First-principles data

Pd2GeSb in Pmc21 (on the lattice of Rh2GeSb) was studied in DFT-PBEsol, where its electron-phonon mass enhancement parameter λ equals 0.568 and its electron MFP at room temperature equals 5.309 nm.